Simulation summary

tetragonal BaCa2Mg [No. 139] was studied in DFT-r2SCAN, where its field gradient Vzz (Ba) equals -0.41 ×10²¹ V/m², its field gradient's asymmetry (Ba) equals 0.00, its quadrupole coupling size (Ba) equals 2.36 MHz, its highest NQR line (Ba) equals 1.18 MHz, its field gradient Vzz (Mg) equals 0.25 ×10²¹ V/m² and its field gradient's asymmetry (Mg) equals 0.00.

Within DFT-r2SCAN, orthorhombic CaLa2Pd [No. 62] is found to have a field gradient Vzz (Ca) of -1.70 ×10²¹ V/m², a field gradient's asymmetry (Ca) of 0.14, a quadrupole coupling size (Ca) of 1.68 MHz, a highest NQR line (Ca) of 0.359 MHz, a field gradient Vzz (La) of -4.50 ×10²¹ V/m² and a field gradient's asymmetry (La) of 1.

Within r2SCAN+rVV10, rhombohedral Ba3AgNbS6 [No. 167] is found to have a field gradient Vzz (Nb) of 0.90 ×10²¹ V/m², a field gradient's asymmetry (Nb) of 0.00, a quadrupole coupling size (Nb) of 7.00 MHz, a highest NQR line (Nb) of 1.17 MHz, a field gradient Vzz (S) of -1.85 ×10²¹ V/m² and a field gradient's asymmetry (S) of 0.28.

Within r2SCAN+rVV10, tetragonal BaIn2Te4 [No. 87] is found to have a field gradient Vzz (Ba) of 16.7 ×10²¹ V/m², a field gradient's asymmetry (Ba) of 0.00, a quadrupole coupling size (Ba) of 95.2 MHz, a highest NQR line (Ba) of 47.6 MHz, a field gradient Vzz (In) of -0.185 ×10²¹ V/m² and a field gradient's asymmetry (In) of 0.00.

trigonal GdMgCuAs2 [No. 156] was studied in DFT-r2SCAN, where its field gradient Vzz (Gd) equals 0.91 ×10²¹ V/m², its field gradient's asymmetry (Gd) equals 0.09, its quadrupole coupling size (Gd) equals 27.8 MHz, its highest NQR line (Gd) equals 13.9 MHz, its field gradient Vzz (Mg) equals -0.39 ×10²¹ V/m² and its field gradient's asymmetry (Mg) equals 0.00.

Within DFT-r2SCAN, orthorhombic DyCoGe [No. 62] is found to have a field gradient Vzz (Co) of -5.19 ×10²¹ V/m², a field gradient's asymmetry (Co) of 0.62, a quadrupole coupling size (Co) of 52.8 MHz, a highest NQR line (Co) of 10.8 MHz, a field gradient Vzz (Ge) of -4.21 ×10²¹ V/m² and a field gradient's asymmetry (Ge) of 0.58.

rhombohedral Bi2ZnPdO6 [No. 146] was studied in DFT-r2SCAN, where its field gradient Vzz (Zn) equals 2.31 ×10²¹ V/m², its field gradient's asymmetry (Zn) equals 0.00, its quadrupole coupling size (Zn) equals 6.82 MHz and its highest NQR line (Zn) equals 2.05 MHz.

orthorhombic Ca3Pt2Zn [No. 62] was studied in DFT-r2SCAN, where its field gradient Vzz (Zn) equals 8.41 ×10²¹ V/m², its field gradient's asymmetry (Zn) equals 0.02, its quadrupole coupling size (Zn) equals 24.8 MHz and its highest NQR line (Zn) equals 7.44 MHz.

triclinic C14H12ClNO3S [No. 2] was studied in r2SCAN+rVV10, where its field gradient Vzz (N) equals -8.49 ×10²¹ V/m², its field gradient's asymmetry (N) equals 0.44, its quadrupole coupling size (N) equals 4.19 MHz, its highest NQR line (N) equals 3.61 MHz, its field gradient Vzz (S) equals 5.70 ×10²¹ V/m² and its field gradient's asymmetry (S) equals 0.15.

Within r2SCAN+rVV10, tetragonal Rb2NbBr5Cl [No. 107] is found to have a field gradient Vzz (Rb) of -0.88 ×10²¹ V/m², a field gradient's asymmetry (Rb) of 0.58, a quadrupole coupling size (Rb) of 2.84 MHz, a highest NQR line (Rb) of 1.50 MHz, a field gradient Vzz (Nb) of 8.82 ×10²¹ V/m² and a field gradient's asymmetry (Nb) of 0.00.

trigonal TlGaPaCl6 [No. 163] was studied in r2SCAN+rVV10, where its field gradient Vzz (Cl) equals -3.46 ×10²¹ V/m², its field gradient's asymmetry (Cl) equals 0.44, its quadrupole coupling size (Cl) equals 6.83 MHz and its highest NQR line (Cl) equals 3.52 MHz.

Ca2In2O5 [Pnma] was studied in DFT-r2SCAN, where its field gradient Vzz (Ca) equals -3.02 ×10²¹ V/m², its field gradient's asymmetry (Ca) equals 0.93, its quadrupole coupling size (Ca) equals 2.98 MHz and its highest NQR line (Ca) equals 0.579 MHz.

Within r2SCAN+rVV10, rhombohedral K3Y3ZrS8 [No. 166] is found to have a field gradient Vzz (K) of -2.01 ×10²¹ V/m², a field gradient's asymmetry (K) of 0.26, a quadrupole coupling size (K) of 2.93 MHz, a highest NQR line (K) of 1.48 MHz, a field gradient Vzz (Y) of 2.54 ×10²¹ V/m² and a field gradient's asymmetry (Y) of 0.17.

Within DFT-r2SCAN, Pd2Sn8Sb [P1] is found to have a field gradient Vzz (Sb) of 8.59 ×10²¹ V/m², a field gradient's asymmetry (Sb) of 0.74, a quadrupole coupling size (Sb) of 113 MHz and a highest NQR line (Sb) of 31.2 MHz.

monoclinic KYP4O12 [No. 4] was studied in DFT-r2SCAN, where its field gradient Vzz (K) equals 2.49 ×10²¹ V/m², its field gradient's asymmetry (K) equals 0.75, its quadrupole coupling size (K) equals 3.64 MHz, its highest NQR line (K) equals 1.98 MHz, its field gradient Vzz (Y) equals 2.13 ×10²¹ V/m² and its field gradient's asymmetry (Y) equals 0.89.

monoclinic Sr6Bi2AsI3 [No. 12] was studied in r2SCAN+rVV10, where its field gradient Vzz (Bi) equals 12.8 ×10²¹ V/m², its field gradient's asymmetry (Bi) equals 0.00, its quadrupole coupling size (Bi) equals 130 MHz, its highest NQR line (Bi) equals 21.7 MHz, its field gradient Vzz (As) equals 3.89 ×10²¹ V/m² and its field gradient's asymmetry (As) equals 0.00.